Computed values

r2SCAN meta-GGA run on Pt₃Ta [Pmmn] finished: temperature coefficient of resistance (TCR) at 300 K = 0.35 % per K, resistivity ρ at T = 77 K = 6.2 μΩ·cm, lowest 8 nm nanowire resistivity among the three axes at 300 K = 40 μΩ·cm, current-weighted electron mean free path at 300 K = 6.4 nm, Drude relaxation time at 300 K = 10 fs, electronic part of the thermal conductivity at 300 K derived from the electrical resistivity via the W–F law = 22 W/(m·K)
r2SCAN meta-GGA run on N₄NbTi₃ [Pm3̄m] finished: temperature coefficient of resistance (TCR) at 300 K = 0.39 % per K, resistivity ρ at T = 77 K = 3.2 μΩ·cm, lowest 8 nm nanowire resistivity among the three axes at 300 K = 30 μΩ·cm, current-weighted electron mean free path at 300 K = 2.3 nm, Drude relaxation time at 300 K = 2.7 fs, electronic part of the thermal conductivity at 300 K derived from the electrical resistivity via the W–F law = 28 W/(m·K)
PBEsol + SOC run on Ba4PtGa3 [Pmm2] finished: temperature coefficient of resistance (TCR) at 300 K = 0.34 % per K, resistivity ρ at T = 77 K = 45 μΩ·cm, lowest 8 nm nanowire resistivity among the three axes at 300 K = 130 μΩ·cm, current-weighted electron mean free path at 300 K = 1.5 nm, Drude relaxation time at 300 K = 5.0 fs, electronic part of the thermal conductivity at 300 K derived from the electrical resistivity via the W–F law = 3.7 W/(m·K)
r2SCAN meta-GGA run on AlGaHfZn [Pmmm] finished: temperature coefficient of resistance (TCR) at 300 K = 0.37 % per K, resistivity ρ at T = 77 K = 1.0 μΩ·cm, lowest 8 nm nanowire resistivity among the three axes at 300 K = 26 μΩ·cm, current-weighted electron mean free path at 300 K = 21 nm, Drude relaxation time at 300 K = 19 fs, electronic part of the thermal conductivity at 300 K derived from the electrical resistivity via the W–F law = 100 W/(m·K)